Computed values

Formula  Symmetry  Method  States at the Fermi level [per eV per atom]
SrNi6As2  P4/mmm  r²SCAN  0.77
Ag4TeSe  Amm2, orthorhombic  r²SCAN  0.012
Ca5Al5Sn  P-6m2  r²SCAN  0.37
CaScNi2Si4  Amm2, orthorhombic  r²SCAN  0.33
BaAu2In2  Pnma, orthorhombic  r²SCAN  0.55
MnAu5  P4/mmm, tetragonal  r²SCAN  0.31
Ti3TaRh  C2/m, monoclinic  r²SCAN  1.04
Ni3Zn4  R-3m, rhombohedral  r²SCAN  0.54
NbPd6Al  P4/mmm, tetragonal  r²SCAN  0.20
ZrCo5B2  Immm  r²SCAN  0.59
V2Sb  I4/mmm  r²SCAN  0.38
LaPd8Ga4  I4/mmm, tetragonal  r²SCAN  0.44
Ag3Zn12Al  P4/mmm, tetragonal  r²SCAN  0.30
MnPd5In4  P4/mmm  r²SCAN  0.35
AgPt2O6  P-31m, trigonal  r²SCAN  0.59
ScHfTe4  P2/m  r2SCAN+rVV10  0.34
Ca6Au3Zn  P21/m, monoclinic  r²SCAN  0.62
Ni2Pd9Bi  P4/mmm, tetragonal  r²SCAN  0.88
Tl3Pb2BiSe6  C2/m, monoclinic  r2SCAN+rVV10  0.46
Pd6Au5Sb  Immm, orthorhombic  r²SCAN  0.27
Cu8Ga3  C2/m, monoclinic  r²SCAN  0.27
FeNi2PtN  P4/mmm  r²SCAN  0.51
Sr2CaPt  Pnma  r²SCAN  0.61
Li5ScPd6  Cmmm, orthorhombic  r²SCAN  0.21